Simulation summary

1. tetragonal CaPd₃P (P4/nmm): r2SCAN absorptive part of the interband relative permittivity at 3 eV 11, absorptive part of the interband relative permittivity at 5 eV 4.7
2. Nb₀.₇₅V₀.₂₅Al₃ (I4/mmm), random substitutional alloy: r2SCAN formation enthalpy -0.44 eV per atom